[r²SCAN+U] MnAuO3 (space group P21/m), at 600 K: median speed (heat carriers along the worst direction) = 1.8 km/s, median lifetime (heat carriers along the worst direction) = 20 ps
[r²SCAN+rVV10] Ge15Te75Se10 glass (at.%) (remark: a learned potential made the glass): density = 5.403 g/cm³, Young's modulus = 18.530 GPa, mean coordination = 2.467, mean bond length = 2.704 Å, formation energy = 0.060 eV/atom
[SCAN+rVV10] Ta3V2S8 (space group C2/m) (remark: doubtful: it includes the strain energy of another functional's geometry): energy of mixing from V5S8 and Ta5S8 in the C2/m structure = -12.68 meV/atom
[DFT (LDA)] Ti5VRh6 (112) (space group Immm): work function = 4.49 eV
[r²SCAN+rVV10 with HSE06 band edges] monolayer MoSi2N4 on TiSe2 (remark: this method failed a lab check: a barrier's change between two contacts, against spectra): electron barrier = 1.795 eV, hole barrier = 0.582 eV
[DFT-PBEsol] NpSO5, 2D form: largest spin moment on one atom = 0.766 μB
[r²SCAN+U and HSE06] h-Fe3O4 (space group Cmcm): electronic permittivity = 7.10, ionic permittivity = 36.3, refractive index = 2.66, birefringence = 0.379, reflectance below the gap = 0.206, electronic polarisability = 11.1 Å³ per formula unit [lab value: Fe3O4 (inverse spinel, Fd-3m): refractive index = 2.42]
[DFT-r2SCAN] Rb32ThTi7O32 (010) (space group P1): surface energy = 0.45 J/m²
[r²SCAN+rVV10] Sn4Te3Se (space group Cmmm): plasmonic quality −ε1/ε2 at 633 nm = 0.27, sunlight absorbed by an opaque piece = 32 %, daylight through a 10 nm film = 10 %, width of hyperbolic range = 0.00 eV, mean interband ε2 from 800 to 2500 nm = 40
[DFT-r2SCAN] TaCoIrPt (space group Pmmm): plasma frequency = 3.19 eV, rms Fermi velocity = 4.33 ×10⁵ m/s, resistivity times mean free path = 26.6 ×10⁻¹⁶ Ω m², lowest plasma frequency = 2.17 eV, highest plasma frequency = 3.68 eV, resistivity times mean free path along best axis = 20.1 ×10⁻¹⁶ Ω m²
[r²SCAN+rVV10] Ba2SnAs2 (space group P4/mbm): interband ε2 (0.5 eV) = 24, interband ε2 (0.75 eV) = 17, interband ε2 (1 eV) = 14, interband ε2 (1.25 eV) = 13, interband ε2 (1.5 eV) = 9.0, interband ε2 (2 eV) = 14
[DFT-r2SCAN] Ru2CrSn (100) (space group Fm-3m), terminated by a half layer of Ru over CrSn: work function = 3.66 eV
[DFT-r2SCAN] PdSbAs2 (space group C2/m): reflectance (450 nm) = 61 %, reflectance (550 nm) = 57 %, reflectance (633 nm) = 58 %, reflectance (650 nm) = 58 %
[MACE-MPA-0 (machine-learned potential)] NbPd9Au2 (space group I4/mmm) (remark: without LO-TO splitting): highest zone-center phonon frequency = 203 cm⁻¹
[r²SCAN + SOC] Ca2FePt3Si4 (space group P-4m2): magnetic anisotropy constant = 1.65 MJ/m³
[DFT-r2SCAN] La2Ni3AlSi4 (space group P-4m2): field gradient Vzz (La) = 6.37 ×10²¹ V/m², field gradient's asymmetry (La) = 0.48, quadrupole coupling size (La) = 31.7 MHz, highest NQR line (La) = 6.64 MHz, field gradient Vzz (Al) = -1.46 ×10²¹ V/m², field gradient's asymmetry (Al) = 0.00
[r²SCAN+rVV10] Y2Au2Bi (space group P4/mbm): unscreened plasma energy of free electrons = 4.13 eV, least unscreened plasma energy over polarisations = 3.14 eV, lowest plasmon = 13.50 eV, plasmonic quality −ε1/ε2 at 633 nm = 0.31, sunlight absorbed by an opaque piece = 38 %, daylight through a 10 nm film = 25 %
[PBE0] orthorhombic Mo2C: formation energy = -0.12 eV per atom [lab value: formation enthalpy = -52.3 kJ/mol (orthorhombic, 298 K)]
[DFT-PBEsol] ordered Ba0.5Sr0.5MgPH (space group P3m1), (1,1) superlattice: volume = 19.2 Å³ per atom
[r²SCAN+rVV10] KTlNbCl6 (space group P-31c): net magnetic moment = 0.11 μB per atom
[DFT-HSE06] Ca3Ga2N4 (space group C2/c): density-of-states mass of the holes in HSE06 = 0.89 mₑ, complexity factor of the holes in HSE06 = 1.3, hole mass in HSE06, in the lightest direction = 0.36 mₑ, hole mass in HSE06, in the heaviest direction = 1.69 mₑ, least vertical distance from the holes' band to the next, near its edge, in HSE06 = 0.23 eV, assured complexity factor of the holes in HSE06 = 1.3
[r²SCAN+rVV10 shifted to the HSE06 gap] defect chalcopyrite CdAl2Te4 (space group I-4): theoretical onset above band gap = 0.05 eV, onset of direct absorption at 10 per μm = 3.33 eV, direct absorption at 589 nm = 0.00 per μm, efficiency of an ideal solar cell 0.5 μm thick by direct absorption = 9.8 %
[DFT-r2SCAN] Ba3GdRe2O9 (space group P6_3/mmc), temperature: 300 K: lattice thermal conductivity (a) = 1.5 W/(m K), lattice thermal conductivity (b) = 1.5 W/(m K), lattice thermal conductivity (c) = 1.5 W/(m K)
[r²SCAN + SOC] Mn3Pd4Pt (space group Cmmm): orbital moments (spins along c, Pt) = -0.033 μB, orbital moments (spins along b, Pt) = -0.011 μB